Computed values

ScRhPdAl (No. 216) by r²SCAN → mean Bader basin volume (Sc) 9.5 Å³, mean Bader basin volume (Rh) 22.5 Å³, mean Bader basin volume (Pd) 20.9 Å³, mean Bader basin volume (Al) 8.5 Å³
Au6GaGe (No. 2) by r²SCAN → mean Bader basin volume (Au) 20.0 Å³, mean Bader basin volume (Ga) 13.2 Å³, mean Bader basin volume (Ge) 15.0 Å³
Rb4TlCu3F12 (No. 229) by r2SCAN+U → mean Bader basin volume (Rb) 23.1 Å³, mean Bader basin volume (Tl) 18.1 Å³, mean Bader basin volume (Cu) 8.8 Å³, mean Bader basin volume (F) 13.8 Å³
HfNb3(PO4)6 (R3) by r²SCAN → mean Bader basin volume (Hf) 9.8 Å³, mean Bader basin volume (Nb) 9.3 Å³, mean Bader basin volume (P) 2.8 Å³, mean Bader basin volume (O) 16.6 Å³
MgMn2(PO4)2F2 (No. 1) by r2SCAN+U → mean Bader basin volume (Mg) 5.2 Å³, mean Bader basin volume (Mn) 7.8 Å³, mean Bader basin volume (P) 2.8 Å³, mean Bader basin volume (O) 15.2 Å³, mean Bader basin volume (F) 13.7 Å³
Ti2Ir2Au (P4/mbm) by r²SCAN → mean Bader basin volume (Ti) 9.1 Å³, mean Bader basin volume (Ir) 20.4 Å³, mean Bader basin volume (Au) 20.4 Å³
Zr3Ru2Zn (P4/mmm) by r²SCAN → mean Bader basin volume (Zr) 14.1 Å³, mean Bader basin volume (Ru) 22.2 Å³, mean Bader basin volume (Zn) 19.3 Å³
C15H15FN4O2S2 (No. 2) by r2SCAN+rVV10 → mean Bader basin volume (C) 9.0 Å³, mean Bader basin volume (H) 6.1 Å³, mean Bader basin volume (O) 16.3 Å³, mean Bader basin volume (N) 13.2 Å³, mean Bader basin volume (S) 27.6 Å³, mean Bader basin volume (F) 16.6 Å³
Sr2Mg3GaSn4 (No. 115) by r²SCAN → mean Bader basin volume (Sr) 22.6 Å³, mean Bader basin volume (Mg) 8.0 Å³, mean Bader basin volume (Ga) 25.1 Å³, mean Bader basin volume (Sn) 45.5 Å³
Ni4CoO8 (No. 12) by r2SCAN+U → mean Bader basin volume (Ni) 7.5 Å³, mean Bader basin volume (Co) 7.0 Å³, mean Bader basin volume (O) 11.6 Å³
PbAuF4 (No. 2) by r2SCAN+rVV10 → mean Bader basin volume (Pb) 20.5 Å³, mean Bader basin volume (Au) 18.9 Å³, mean Bader basin volume (F) 13.9 Å³
Cu3TiF8 (No. 1) by r2SCAN+U → mean Bader basin volume (Cu) 12.7 Å³, mean Bader basin volume (Ti) 6.5 Å³, mean Bader basin volume (F) 13.7 Å³
La3ScIn12 (No. 123) by r²SCAN → mean Bader basin volume (La) 23.7 Å³, mean Bader basin volume (Sc) 13.8 Å³, mean Bader basin volume (In) 27.6 Å³
GdPaTe4 (No. 44) by r2SCAN+rVV10 → mean Bader basin volume (Gd) 18.4 Å³, mean Bader basin volume (Pa) 22.4 Å³, mean Bader basin volume (Te) 35.4 Å³
Nb3Co8Pt (No. 156) by r²SCAN → mean Bader basin volume (Nb) 13.8 Å³, mean Bader basin volume (Co) 11.6 Å³, mean Bader basin volume (Pt) 18.9 Å³
YRhInAl4 (No. 123) by r²SCAN → mean Bader basin volume (Y) 15.5 Å³, mean Bader basin volume (Rh) 37.1 Å³, mean Bader basin volume (In) 26.7 Å³, mean Bader basin volume (Al) 13.1 Å³